First-principles data

Fe₂LaNP (space group #63) | DFT (r2SCAN) | conventional cell volume (20 atoms): 290.0 Å³ | volume per atom: 14.50 Å³
NbS₃-I | vdW-DF3-opt2 | unit-cell volume (Z = 4): 303.0 Å³ | volume per atom: 18.94 Å³
Al₃As₂Ga₃Sb₄ (space group #156) | DFT (PBEsol) | unit-cell volume: 320.4 Å³ | number of formula units Z: 1
CaCdGe (space group #129) | r2SCAN-L | volume of the unit cell: 142.4 Å³ | number of atoms in the cell: 6
AuNTi₂Zr (space group #123) | DFT (r2SCAN) | cell volume: 76.10 Å³ | number of atoms in the cell: 5
Mg(ClO₄)₂·4H₂O (space group #12) | r2SCAN+rVV10 | cell volume V: 474.7 Å³ | number of formula units Z: 2
TiSn3S8 (space group R-3m) | SevenNet-l3i5 (machine-learned potential) | conventional cell volume (hexagonal axes): 846.4 Å³ | number of formula units Z: 3
CdHgTe₃Zn (space group #44) | DFT (r2SCAN) | unit cell volume (Z = 2): 396.0 Å³
Sr7Ru12O36(O2)2 (space group P-1) | DFT (r2SCAN) | unit cell volume: 826.0 Å³ | number of atoms in the cell: 59
CoNiSi₂Ti₂ (space group #160) | PET-OMAD-S (machine-learned potential) | unit-cell volume (hexagonal axes): 256.6 Å³ | number of formula units Z: 3 | volume per atom: 14.25 Å³
CaPbHf2O6 (space group Imm2) | SevenNet-0+D3(BJ) (machine-learned potential) | volume of the unit cell: 267.5 Å³ | number of formula units Z: 2
hexagonal La₂O₂S (space group #164) | DFT (PBE) | unit cell volume (5 atoms): 99.92 Å³ | volume per atom: 19.98 Å³